We ran r²SCAN+rVV10 on a film of cubic CaF2(110) on C-type Dy2O3(110) and found that its work of separation is 2.08 J/m², its shortest film–substrate distance is 2.22 Å and its interface dipole (ID) is -0.20 eV.
We ran r²SCAN with HSE06 band edges on C on the O site (C_O) in monoclinic Sr2SiO4 (4e site at (0.35, 0.23, 0.82), most favorable growth conditions for the defect) (remark: further charges may be stable) and found that its formation energy with the Fermi level at midgap is 3.50 eV.
We ran r2SCAN on orthorhombic ZnBeGe2N4 (No. 31) and found that its bulk modulus B0 is 199 GPa.
We ran r2SCAN on a neutral vacant Ti site (Va_Ti) in tetragonal ScZrTi2P2 (No. 107) (30-atom supercell) and found that its electronic density of states near the Fermi level (within about 0.4 eV) is 0.703 states/eV per atom.
We ran r²SCAN with HSE06 band edges on F on O's site in Li6Ho(BO3)3 (P21/c) (site 4e at 0.41 0.55 0.32) (remark: 4f levels left out) and found that its ε(+/-) − Ev is 4.90 eV and its Ec − ε(+/-) is 1.69 eV.
We ran r²SCAN+rVV10 with HSE06 band edges on the cubic RuSi(110)/hexagonal BeO(11-20) heterojunction and found that its valence band offset of RuSi with respect to BeO is 4.82 eV and its conduction band offset of RuSi with respect to BeO is -4.07 eV.
When tetragonal Y4Rh3Ga16 (No. 123) is calculated with r2SCAN, the number of electrons in occupied 4d states per Y atom is 2.3, the Y 4d-band center vs. EF (occupied states) is -2.81 eV, the number of electrons in occupied 4d states per Rh atom is 8.3, the Rh 4d-band center vs. EF (occupied states) is -3.05 eV, the number of electrons in occupied 4s states per Ga atom is 1.0 and the Ga 4s-band center vs. EF (occupied states) is -6.64 eV.
We ran r2SCAN on orthorhombic Zr2Pt3Si4 (No. 64) and found that its unscreened plasma energy of the conduction electrons is 2.69 eV, its lowest principal unscreened plasma frequency is 1.86 eV, its lowest plasmon energy ħω_pl is 20.03 eV, its solar absorptance αs (opaque) is 48 %, its light transmittance τv of a 10 nm layer is 22 % and its bandwidth of hyperbolic dispersion is 0.00 eV.